When Ti5Si3O in P63/mcm is calculated with DFT-r2SCAN, the volume of the conventional unit cell is 243.4 Å³ and the number of atoms in the cell is 18.
We ran WC on Ge1 Si1 Zr1 in #15 and found that its volume of the conventional unit cell is 205.6 Å³, its number of atoms in the cell is 12 and its volume per atom is 17.13 Å³.
We ran EAM (force field) on MoPt2Ag in P4/mmm and found that its volume of the conventional unit cell (4 atoms) is 62.71 Å³.
We ran DFT-HSE06 on cuprite Cu2O and found that its volume of the conventional unit cell (6 atoms) is 78.48 Å³.
We ran OFR2 on Pd4Ag3 intermetallic in #71 and found that its volume of the conventional unit cell (Z = 2) is 216.4 Å³ and its volume per atom is 15.45 Å³.
We ran r2SCANh on chalcopyrite CuGaSe2 in #122 and found that its volume of the conventional unit cell is 348.0 Å³ and its number of atoms in the cell is 16.
When calcium cobalt manganese germanide (CaCoMnGe2) in #119 is calculated with PET-OMat-S (machine-learned potential), the volume of the conventional unit cell (Z = 2) is 170.7 Å³.
We ran DFT-PBEsol on cadmium magnesium selenide (Cd2MgSe3) in #119 and found that its volume of the conventional unit cell is 330.1 Å³ and its number of formula units Z is 2.
When lithium mercury indium sulfide (Li3Hg2In3S8) in #81 is calculated with SevenNet-0 (machine-learned potential), the volume of the conventional unit cell (16 atoms) is 388.5 Å³.
When double perovskite Sr2MnTeO6 in #14 is calculated with DFT-HSE06, the volume of the conventional unit cell is 260.0 Å³, the number of formula units Z is 2 and the volume per atom is 13.00 Å³.
We ran vdW-DF on hafnium zirconium vanadium oxide (Hf2ZrVO8) in #65 and found that its volume of the conventional unit cell is 298.9 Å³, its number of formula units Z is 2 and its volume per atom is 12.46 Å³.
We ran DFT-PBEsol on lithium gold iodide (Li3AuI4) in #38 and found that its volume of the conventional unit cell is 508.1 Å³, its number of formula units Z is 2 and its volume per atom is 31.75 Å³.
When monoclinic Ga2O3 is calculated with DFT-PBE, the volume of the conventional unit cell is 220.1 Å³, the number of atoms in the cell is 20 and the volume per atom is 11.00 Å³.
When As1 Te1 U1 in #139 is calculated with DFT-r2SCAN, the volume of the conventional unit cell (12 atoms) is 313.0 Å³.
We ran DFT-r2SCAN on YbAgPb intermetallic in #187 and found that its volume of the conventional unit cell is 225.2 Å³ and its number of formula units Z is 3.
When Ge1 Ni2 Pt6 Si7 Sr4 in #121 is calculated with DFT-r2SCAN, the volume of the conventional unit cell is 720.9 Å³ and the number of formula units Z is 2.
When Ti2Mn3Fe intermetallic in #166 is calculated with DFT-r2SCAN (remark: doubtful), the volume of the conventional unit cell (hexagonal axes, 18 atoms) is 238.5 Å³ and the volume per atom is 13.25 Å³.
When alpha-ZnMoO4 is calculated with r2SCAN+U, the volume of the conventional unit cell (Z = 6) is 517.7 Å³.
When L12 TiCo3 in Pm-3m is calculated with DFT-PBEsol, the volume of the conventional unit cell (Z = 1) is 44.65 Å³.
We ran DFT-HSE06 on As1 Cs2 K2 Mg4 Sb3 in #107 and found that its volume of the conventional unit cell is 808.8 Å³ and its number of formula units Z is 2.
When V2Fe3Pt3 in Pmmm is calculated with DFT-r2SCAN, the volume of the conventional unit cell is 109.1 Å³ and the number of formula units Z is 1.
We ran TM on cadmium mercury zinc sulfide (CdHgZn2S4) in #156 and found that its volume of the conventional unit cell is 178.2 Å³, its number of formula units Z is 1 and its volume per atom is 22.27 Å³.
We ran DFT-PBE on As1 Ga1 In1 Sb1 in #25 and found that its volume of the conventional unit cell is 238.9 Å³ and its number of formula units Z is 2.
When K3NaSe2O6 in P-3 is calculated with WC, the volume of the conventional unit cell is 206.3 Å³, the number of atoms in the cell is 12 and the volume per atom is 17.19 Å³.